First-principles data

Calculations on the strontium titanium nitride Sr₄TiN₄ [P1̄] with DFT-HSE06 yield a calculated Eg of 1.9 eV.

With r2SCAN with spin–orbit coupling, we obtain for ScFeP [Pnma] a spin magnetisation of 0.54 T.

With DFT-r2SCAN, we obtain for the infinite-layer CaCuO₂(102) surface a surface energy γ of 1.2 J/m².

Calculations on the Ag1 Al1 Se1 Te1(111̄) surface [Cc] (outermost layer Ag, subsurface Se, from the bulk band edges) with DFT-HSE06 yield a surface electron affinity (EA) of 3.7 eV.

With SevenNet-l3i5 (machine-learned potential), we obtain for Zr4NiPd [P4/mmm] a lowest zone-center optical phonon frequency (negative if imaginary) of 57.01 1/cm.

Calculations on intermetallic SrY₃Co [Pm3̄m] with DFT-r2SCAN yield a 400–700 nm absorption cross section per volume of a sphere in water in the small-particle limit of 18 μm²/μm³ and a 700–1350 nm absorption cross section per volume of a sphere in water in the small-particle limit of 6.1 μm²/μm³.

With DFT-r2SCAN, we obtain for spinel LiTi₂O₄ a tensile strain at maximum stress of 28 % and an ideal strength in ⟨100⟩ tension of 30.3 GPa.

With DFT-r2SCAN, we obtain for intermetallic PrRhIn [P6̄2m] a temperature coefficient of resistance (TCR) at 300 K of 0.34 % per K, a ρ(77 K) of 15 micro-ohm cm, a resistivity of a 8 nm nanowire along the most favorable of the three axes at 300 K of 56 micro-ohm cm, a current-weighted electron mean free path at 300 K of 2.9 nm, a transport relaxation time τtr (Drude model, 300 K) of 6.0 fs and an electronic thermal conductivity κe at 300 K estimated using the Wiedemann-Franz law of 10 W m⁻¹ K⁻¹.

With DFT-r2SCAN, we obtain for intermetallic MgGa₂Sn [P4/mmm] a width of the photon-energy range with hyperbolic dispersion of 0.00 eV and a mean imaginary dielectric constant ε₂ due to interband transitions at wavelengths of 800 to 2500 nm of 65.

With DFT-r2SCAN, we obtain for the barium uranium zirconium oxide BaUZrO₆ [P3̄1c] a splitting of the top two valence bands of 0.03 eV.

Calculations on Ge1 La4 S2 Te1 [P2/m] with DFT-HSE06 yield a calculated Eg of 0.0 eV.

With DFT-r2SCAN, we obtain for wurtz-kesterite copper zinc silicon sulfide (remark: signs depend on the cell's orientation) an ionic contribution to the clamped EO tensor element r11 of 0.79 pm/V, an ionic contribution to the clamped EO tensor element r23 of 0.06 pm/V, an ionic contribution to the clamped EO tensor element r42 of -0.12 pm/V, an ionic contribution to the clamped EO tensor element r13 of 0.01 pm/V, an ionic contribution to the clamped EO tensor element r51 of 0.06 pm/V and an ionic contribution to the clamped EO tensor element r21 of -0.52 pm/V.

Calculations on ordered Sc₀.₁₂₅Al₀.₈₇₅N [Cm] with DFT-r2SCAN yield a specific heat c at T = 300 K of 0.725 J/(g K).

Calculations on C2 Cs2 K1 O6 [C2/m] with DFT-r2SCAN yield a K NQCC (absolute value) of 2.56 MHz, a frequency of the uppermost K NQR line of 1.28 MHz, an EFG tensor eigenvalue Vzz for C of 2.99 ×10²¹ V/m² and an EFG asymmetry (C) of 0.01.

With DFT-r2SCAN, we obtain for Ag2Al13 [P-1] a perceptual lightness L* of 93, an a* coordinate in CIELAB color space of 0.00, a CIELAB b* of -1 and a CIELAB chroma C* of 1.

Calculations on C₅H₇Br₃N₂ [P2₁/c] with r2SCAN+rVV10 yield a ⟨q_Bader⟩(C) of 0.44 e, a ⟨q_Bader⟩(H) of 0.14 e, a ⟨q_Bader⟩(N) of -1.32 e and a ⟨q_Bader⟩(Br) of -0.19 e.